First-principles data

hafnium mononitride (P-62m); DFT-PBEsol; unit cell volume (6 atoms) 74.92 Å³
titanium monosilicide (Cmmm); DFT-PBEsol; unit cell volume 56.49 Å³; number of atoms in the cell 4
W2TaB2 (P4/mbm); SevenNet-0 (machine-learned potential); unit-cell volume 120.8 Å³; number of atoms in the cell 10
TeCl (C2/m); r2SCAN+rVV10; conventional cell volume 469.6 Å³; number of atoms in the cell 16
CsRbSn2O3 (R-3m); DFT-HSE06; unit cell volume (hexagonal axes) 534.9 Å³; number of atoms in the cell 21
Ti3Co3Si2Ge (P-6); DFT-PBE; volume of the conventional unit cell (Z = 1) 119.0 Å³
HfZr2TiN2 (Pm); r2SCAN+SOC; cell volume V 89.79 Å³; number of formula units Z 1
Cs2TiBrCl5 (I4mm); PET-MAD-S 1.6+D3(BJ) (machine-learned potential); unit cell volume 538.9 Å³; number of atoms in the cell 18
ordered Hf0.75Ti0.25C (Pm-3m); DFT-r2SCAN; volume of the unit cell (8 atoms) 95.76 Å³
Ca3PN (Pnma); DFT-r2SCAN; cell volume (Z = 4) 417.0 Å³; volume per atom 20.85 Å³
ZrTaC2 (P4/mmm); DFT-PBEsol; conventional cell volume 46.88 Å³; number of formula units Z 1
Pb4BiSbBr2 (P-1); SevenNet-l3i5 (machine-learned potential); unit-cell volume 557.0 Å³; number of formula units Z 2
CuZn8Ta15N32 (C2); DFT-r2SCAN; unit cell volume 1326 Å³; number of atoms in the cell 112; volume per atom 11.84 Å³
NiAs-type magnesia (P63/mmc); DFT-r2SCAN; unit cell volume 37.69 Å³; number of atoms in the cell 4
PbNbO3 (Pm-3m); DFT-PBE; volume of the conventional unit cell (Z = 1) 68.15 Å³
TcNiH2 (R-3m); DFT-r2SCAN; unit cell volume (hexagonal axes) 87.36 Å³; number of formula units Z 3
Ac2Ti2O7 (Cmc21); DFT-r2SCAN; volume of the conventional unit cell (44 atoms) 585.2 Å³
Li7O2F3 (I4/mmm); r2SCAN+rVV10; unit cell volume (Z = 2) 231.1 Å³; volume per atom 9.630 Å³
corundum-type indium sesquioxide (R-3c); DFT-HSE06; unit cell volume (hexagonal axes, 30 atoms) 382.1 Å³
CuSO4 (P21/m); rVV10 (remark: not the ground state); conventional cell volume 154.1 Å³; number of atoms in the cell 12
GeSiO4 (Cmmm); MACE-MPA-0 (machine-learned potential); cell volume 106.4 Å³; number of atoms in the cell 12
Cs3GaF6 (Fm-3m); DFT-r2SCAN; volume of the conventional unit cell (40 atoms) 829.6 Å³
YSc2Hf3C5N (P1); PET-OMAD-S (machine-learned potential); unit cell volume 152.0 Å³; number of atoms in the cell 12
palladium(II) selenite (P21/m); rev-vdW-DF2; volume of the unit cell (Z = 2) 150.8 Å³